First-principles data

* CaTiF6 (space group Fm-3m): vdW-DF-C09 cell volume V 557.2 Å³, number of atoms in the cell 32
* CaNiGa2 (space group Cmcm): DFT-r2SCAN volume of the conventional unit cell 287.3 Å³, number of atoms in the cell 16
* Ru2RhAl3 (space group P4/mmm): BEEF-vdW unit cell volume (Z = 1) 81.71 Å³
* CaLa4Co2 (space group P-1): DFT-r2SCAN unit cell volume 230.4 Å³, number of atoms in the cell 7
* Al2Nb2C3 (space group C2/m): PET-OMAD-S (machine-learned potential) cell volume V (Z = 2) 162.8 Å³
* Zr2Al (space group Cmcm): PET-MAD-S 1.6 (machine-learned potential) unit cell volume 247.3 Å³, number of atoms in the cell 12
* AuSb (space group Fm-3m): DFT-PBEsol cell volume V 180.7 Å³, number of atoms in the cell 8
* Ag2TeO6 (space group C2/m): DFT-r2SCAN unit cell volume 218.3 Å³, number of formula units Z 2, volume per atom 12.13 Å³
* K2SrCuCl5 (space group Cmc21): r²SCAN+rVV10 unit cell volume (36 atoms) 949.7 Å³
* SnGe3S2Se6 (space group Pm): r²SCAN+D3(BJ) unit-cell volume 276.6 Å³, number of formula units Z 1
* EuPtGe3 (space group I4mm): PET-OMat-S (machine-learned potential) cell volume (10 atoms) 205.5 Å³
* Ag2CuAuSb2 (space group P-4m2): DFT-PBEsol conventional cell volume 116.6 Å³, number of atoms in the cell 6, volume per atom 19.43 Å³